Computed values

ordered K0.5Na1.5AgAs [Pm] was studied in r²SCAN, where its energy above hull equals 24 meV/atom, its cohesive energy equals 2.40 eV/atom and its density equals 3.98 g/cm³.
Within r²SCAN+U+rVV10, CsWH2Cl8 [P-1] is found to have an energy above hull of 5 meV/atom and a density of 3.37 g/cm³.
Li2Mn3TeO8 [C2/c] was studied in r²SCAN+U, where its energy above hull equals 26 meV/atom, its density equals 4.54 g/cm³ and its formation energy with spin-orbit coupling equals -1.892 eV/atom.
Fr2ReI6 [Fm-3m] was studied in r²SCAN+rVV10, where its energy above hull equals 0.0 meV/atom, its density equals 6.11 g/cm³ and its formation energy with spin-orbit coupling equals -0.857 eV/atom.